CoThC [P4_2/mmc, #131] by r2SCAN meta-GGA => compression modulus 138 GPa